Simulation summary

- orthorhombic AcBr$_2$I (Cmcm, no. 63), under uniaxial strain of +2% in the [010] direction: DFT (r2SCAN) largest Br–ligand distance in the first coordination shell 4.038 Å, average transverse strain -0.438 %